Q: What does r2SCAN+rVV10 give for a neutral Rb vacancy in rubidium tin chloride RbSn₂Cl₅ [I4/mcm] (Rb-rich chemical potentials)?
A: The ΔE_f without atomic relaxation is 5.44 eV.

Task: estimate the r2SCAN result for a neutral vanadium vacancy in V-Sn compound V₃Sn [Pm3̄n] (V-rich chemical potentials).
Answer: ΔE_f without atomic relaxation 2.03 eV and ΔM_net 2.9 μB

Q: What does r2SCAN give for a neutral Y vacancy in Y-Mg-Ga compound YMgGa [P6̄2m] (Y-rich chemical potentials)?
A: The ΔE_f without atomic relaxation is 3.38 eV.

Q: What does r2SCAN give for a neutral O vacancy in lanthanum pentaphosphate [P2₁/c] (Wyckoff position 4e at (0.27, 0.09, 0.38), O-rich limit)?
A: The ΔE_f without atomic relaxation is 4.27 eV and the ΔM_net is 0.0 μB.

Task: estimate the r2SCAN result for a neutral Ca vacancy in Ca-Au compound CaAu₅ [F4̄3m] (Ca-rich chemical potentials).
Answer: ΔE_f without atomic relaxation 3.42 eV

Task: estimate the r2SCAN result for a neutral Ga vacancy in gallium aluminum nitride GaAl₃N₄ [P4̄3m] (Ga-rich chemical potentials).
Answer: ΔE_f without atomic relaxation 7.94 eV and ΔM_net 3 μB

Q: What does r2SCAN give for a neutral Y vacancy in yttrium rhodium carbide Y₈Rh₅C₁₂ [C2/m] (Wyckoff 4i, x = 0.45, y = 0, z = 0.71, yttrium-rich growth)?
A: The ΔE_f without atomic relaxation is 4.35 eV and the ΔM_net is 0.0 μB.

Q: What does r2SCAN give for a neutral O vacancy in pyrochlore scandium disilicate (Wyckoff site 48f, x = 0.43, y = 0.12, z = 0.12, O-rich chemical potential)?
A: The ΔE_f without atomic relaxation is 6.94 eV and the ΔM_net is 0.0 μB.

Q: What does r2SCAN give for a neutral O vacancy in GeO₆Te₂ [P2₁/c] (Wyckoff position 4e at (0.27, 0.71, 0.59), O-rich limit)?
A: The ΔE_f without atomic relaxation is 3.62 eV and the ΔM_net is 0.0 μB.

Task: estimate the r2SCAN result for a neutral N vacancy in aluminum titanium nitride AlTi₇N₈ [Fm3̄m] (N-rich growth conditions, 8c site at fractional coordinates (0.25, 0.25, 0.25)).
Answer: ΔE_f without atomic relaxation 3.24 eV and ΔM_net 0.0 μB

Q: What does r2SCAN give for a neutral Zr vacancy in ZrTi2N4 [Cmcm] (Zr-rich)?
A: The ΔE_f without atomic relaxation is 12.24 eV and the ΔM_net is 0.0 μB.